We ran r2SCAN+U, at the ground state's structure on LaP<sub>3</sub>N<sub>6</sub> in #205 and found that its estimated depth of the Ce³⁺ 5d level below the conduction band edge is 0.55 eV.
When Li<sub>2</sub>SrSiO<sub>4</sub> in #152 is calculated with PBEsol, at the ground state's structure, the estimated depth of the Ce³⁺ 5d level below the conduction band edge is 1.00 eV.
We ran PBEsol, at the ground state's structure on Sr<sub>2</sub>LaAlO<sub>5</sub> in #46 and found that its estimated depth of the Ce³⁺ 5d level below the conduction band edge is 0.59 eV.
When NaLa<sub>2</sub>Al<sub>3</sub>Hf<sub>2</sub>O<sub>12</sub> in #142 is calculated with PBEsol, at the ground state's structure, the estimated depth of the Ce³⁺ 5d level below the conduction band edge is 0.47 eV.